DFT results

With DFT-PBE, we obtain for common salt a theoretical E_g of 5.00 eV. Experimentally, NaCl (Fm-3m) has a band gap of 8.97 eV. Calculations on monoclinic LaNiGeH (#9) with DFT-PBE yield a theoretical E_g of 0.00 eV. With DFT-HSE06, we obtain for orthorhombic calcium hafnium oxide (#63) a theoretical E_g of 4.70 eV. With DFT-HSE06, we obtain for trigonal LuMn5Te8 (#156) a theoretical E_g of 0.29 eV.